DFT results

[r2SCAN] Ti3Mn4Ge4 [Immm]: saturation magnetization = 0.65 T, spin polarisation P(EF) = 6 %
[r2SCAN] KCdZnF6 [P312]: saturation magnetization = 0.078 T, spin polarisation P(EF) = -100 %
[r2SCAN] hexagonal Hf2CoAs2 [P6_3/mmc]: saturation magnetization = 0.12 T, spin polarisation P(EF) = -36 %
[r2SCAN] orthorhombic Fe5Rh6Cu [Cmmm]: saturation magnetization = 1.67 T, spin polarisation P(EF) = -7 %